Calculated properties

Ga2Se3 [P6122] was studied in CHGNet 0.3.0+D3(BJ) (machine-learned potential), where its unit cell volume equals 722.9 Å³, its number of atoms in the cell equals 30 and its volume per atom equals 24.10 Å³.

Ti3VO8 [C222] was studied in PBEsol, where its unit cell volume (Z = 2) equals 269.1 Å³.

Within BEEF-vdW, SrTeO4 [P2/c] is found to have a unit cell volume (12 atoms) of 183.9 Å³ and a volume per atom of 15.33 Å³.

Ru2TaLi [Fm-3m] was studied in r2SCAN, where its unit cell volume equals 225.7 Å³ and its number of formula units Z equals 4.

Within r²SCAN+U+rVV10, Cr2Ta2O11 [R-3m] is found to have a unit cell volume (hexagonal axes) of 630.0 Å³ and a number of atoms in the cell of 45.

V2Zr [I4/mmm] was studied in SCAN+rVV10, where its unit cell volume (Z = 2) equals 98.31 Å³ and its volume per atom equals 16.39 Å³.

Ca4SO3 [Pm-3m] was studied in revPBE+D3(BJ), where its unit cell volume (8 atoms) equals 129.3 Å³.

RhNiCr [Cmmm] was studied in r2SCAN, where its unit cell volume (Z = 12) equals 452.2 Å³ and its volume per atom equals 12.56 Å³.